r2SCAN+U predicts that DyMnO3 (Pnma) has a Pugh ratio (K/G) of 2.22, a speed of longitudinal sound waves of 6.03 km/s, a shear wave velocity of 3.20 km/s, a mean sound speed of 3.57 km/s, a T_Debye of 474 K and a κ_min of 1.4 W/m-K. r²SCAN predicts that hexagonal C3 Hf4 Sn1 (No. 194) has a DOS at the Fermi level (SOC included) of 0.26 per eV per atom. r2SCAN+rVV10 with HSE06 band edges gives rock-salt HoN(100)/trigonal ZrSe2(0001) (remark: 4f levels left out) a valence-band edge of the film above that of the substrate of 0.69 eV and a conduction-band edge of the film above that of the substrate of 0.68 eV. r²SCAN predicts that monoclinic B4 Ba5 F2 O10 (No. 15) has an ε_inf of 2.93, an ionic contribution to the dielectric constant of 9.49, a refractive index (RI) of 1.71, an optical birefringence of 0.023, an electronic zero-frequency reflectivity R(0) of 0.069 and an electronic polarisability of 29.5 Å³ per formula unit. r²SCAN gives Ta2NbP (Cmcm) a N(EF) of 0.41 per eV per atom. r²SCAN predicts that tetragonal Ni1 Pd6 Rh1 (No. 123) has a computed bandgap energy of 0.00 eV. r²SCAN gives hexagonal As1 C2 Nb4 S1 (No. 187) an electric field gradient Vzz at S of 3.10 ×10²¹ V/m², a S quadrupolar asymmetry parameter ηQ of 0.00, an absolute value of the nuclear quadrupole coupling constant of sulfur of 5.19 MHz and a highest NQR transition frequency for S of 2.60 MHz. r²SCAN predicts that Ca2NiRhSn4 (Amm2) has an absorptive part of the interband relative permittivity at 0.5 eV of 42, an absorptive part of the interband relative permittivity at 0.75 eV of 23, an absorptive part of the interband relative permittivity at 1 eV of 24, an absorptive part of the interband relative permittivity at 1.25 eV of 22, an absorptive part of the interband relative permittivity at 1.5 eV of 17 and an absorptive part of the interband relative permittivity at 2 eV of 15.